monoclinic Al2 Ga1 Hf1 Ti1 W1 (No. 10), (2,2) superlattice | HSE06 | E_f -0.3 eV per atom
Ag2HgGeS4 (I-42m), Al on Ge's site, in the growth that favours it most | r2SCAN with HSE06 band edges (remark: further charges may be stable) | ΔHf (EF = E_VBM + Eg/2) 0.51 eV